Calculated properties

| Formula | Space group | Functional | Optical reflectivity R at 450 nm [%] | Optical reflectivity R at 550 nm [%] | Optical reflectivity R at 633 nm [%] | Optical reflectivity R at 650 nm [%] |
|---|---|---|---|---|---|---|
| Cu4Hf2Pd3 | C2/m | r2SCAN | 51 | 49 | 48 | 48 |